First-principles data

chromium diphosphide (C2/m), free holes by r2SCAN + spin-orbit coupling (remark: The undoped crystal's own electrons and holes change the coefficient by 10 μV/K or more up to 10²¹ per cm³ at 300 K, up to 10²¹ at 600 K and up to 10²¹ at 900 K, and the second set's often at heavier doping and lower temperature too. Those values hang on the overlap, and on giving electrons and holes the same relaxation time. r2SCAN can close a real gap. HSE06 gives these bands no gap) → Seebeck coefficient S at T = 300 K and doping concentration 1e+18 cm⁻³ 11 uV/K, Seebeck coefficient S at T = 300 K and doping concentration 1e+19 cm⁻³ 11 uV/K, Seebeck coefficient S at T = 300 K and doping concentration 1e+20 cm⁻³ 10 uV/K, Seebeck coefficient S at T = 300 K and doping concentration 1e+21 cm⁻³ 8 uV/K
Rh4O3 (R32) by DFT-r2SCAN → formation energy -0.57 eV atom⁻¹
Sr2AgSn3 (Pmm2) by DFT-r2SCAN → Re(ε) at 633 nm 6.0, imaginary part of the relative permittivity at 633 nm 20
BaCa3I8 (R-3m) by r2SCAN+rVV10 → volume per atom 43.3 Å3/atom
HfMnPt6 (P4/mmm) by DFT-r2SCAN → volume-normalized absorption cross section of a small nanosphere in water (400–700 nm) 8.6 μm²/μm³, volume-normalized absorption cross section of a small nanosphere in water (700–1350 nm) 4.3 μm²/μm³
Bi4Cr3RhO12 (R3) by r2SCAN+U → density 8.83 g/cm³, decomposition energy ΔE_d (compound minus competing phases) 31 meV per atom
MgZr4N5 (C2/m) by DFT-r2SCAN → spectral width of the transparent region above the lowest plasmon frequency 0.29 eV, bandwidth of hyperbolic dispersion 0.00 eV, CIE 1976 a,b chroma 72, L* value 84.6, red–green coordinate a* -6, color coordinate b* 72
ThP (Fm-3m) by DFT-r2SCAN → λ 0.37, proportion of the total e-ph coupling strength λ carried by the three lowest-lying branches 73 %, T_c 0.13 K, anisotropic superconducting transition temperature 0.18 K, superconducting transition temperature from the McMillan formula 0.15 K, superconducting transition temperature from the Allen–Dynes formula 0.15 K
Cd2Au2S3 (P-6m2) by DFT-r2SCAN → formation energy -0.38 eV atom⁻¹
orthorhombic BiInO3(010)/cubic C(110) stack by r2SCAN+rVV10 → interfacial work of separation 2.71 J/m², minimum distance across the interface d_min 1.39 Å
CoFeCl4 (P-42c) by r2SCAN+U+rVV10 → distance between the nearest cobalt and chlorine atoms 2.28 Å, distance between the nearest iron and chlorine atoms 2.32 Å
Ca3In2Si3O12 (Ia-3d) by DFT-HSE06 → calculated lowest direct bandgap 5.66 eV, calculated E_g^SOC 5.65 eV